Q: What does DFT (r2SCAN) give for ZrTi$_{5}$Pd$_{6}$ (Cmmm, #65)?
A: The electric field gradient (EFG) V$_{zz}$ at zirconium nuclei is -3.45 ×10²¹ V/m², the asymmetry parameter of the electric field gradient at Zr is 0.02, the Zr quadrupolar coupling constant C$_{Q}$ (absolute value) is 14.7 MHz and the highest ν$_{NQR}$(Zr) is 4.40 MHz.

Task: estimate the DFT (r2SCAN) result for Ca$_{2}$SeS (P4/mmm, #123).
Answer: electric field gradient (EFG) V$_{zz}$ at selenium nuclei 0.034 ×10²¹ V/m², asymmetry parameter of the electric field gradient at Se 0.00, electric field gradient (EFG) V$_{zz}$ at sulfur nuclei -0.017 ×10²¹ V/m², asymmetry parameter of the electric field gradient at S 0.00, S quadrupolar coupling constant C$_{Q}$ (absolute value) 0.028 MHz and highest ν$_{NQR}$(S) 0.014 MHz

Q: What does DFT (r2SCAN) give for Lu2TiO5 (Pnma)?
A: The electric field gradient (EFG) V$_{zz}$ at titanium nuclei is -5.61 ×10²¹ V/m², the asymmetry parameter of the electric field gradient at Ti is 0.63, the Ti quadrupolar coupling constant C$_{Q}$ (absolute value) is 33.5 MHz and the highest ν$_{NQR}$(Ti) is 6.88 MHz.

Q: What does DFT (r2SCAN) give for NaLi(NO$_{3}$)$_{2}$ (C2/c, #15)?
A: The electric field gradient (EFG) V$_{zz}$ at sodium nuclei is 0.85 ×10²¹ V/m², the asymmetry parameter of the electric field gradient at Na is 0.46, the Na quadrupolar coupling constant C$_{Q}$ (absolute value) is 2.14 MHz, the highest ν$_{NQR}$(Na) is 1.11 MHz, the electric field gradient (EFG) V$_{zz}$ at lithium nuclei is -0.025 ×10²¹ V/m² and the asymmetry parameter of the electric field gradient at Li is 0.45.